{"compound": "Hg3HfS2Cl6", "space_group": "P21/c", "method": "r²SCAN+rVV10 shifted to the HSE06 gap", "n∞": 2.12, "high-frequency dielectric constant": 4.50, "refractive index at 589 nm": 2.20, "Δn (long-wavelength limit)": 0.117, "Δn(589 nm)": 0.134, "Abbe number": 20}